Formula; Space group; Functional; Cl NQCC (absolute value) [MHz]; Position of the highest-frequency peak in the chlorine NQR spectrum [MHz]; V_zz(F) [×10²¹ V/m²]; EFG asymmetry parameter η at the F site
RbHgClF₂; P4/mmm; DFT (r2SCAN); 29.6; 14.8; 12.2; 0.04